compound; space group; functional; result
ZrTi4NbN6; P3m1, no. 156; PET-OMAD-S (machine-learned potential); cell volume V (Z = 1) 118.8 Å³
LaPtSb; P63mc, no. 186; HSE06; unit cell volume (6 atoms) 151.0 Å³
Sc4PAsBiSb; Imma, no. 74; r2SCAN; "volume of the unit cell 732.5 Å³; number of atoms in the cell 32"
antiperovskite Sr3SnO; Pm-3m, no. 221; MACE-MPA-0+D3(BJ) (machine-learned potential); volume of the unit cell (Z = 1) 132.6 Å³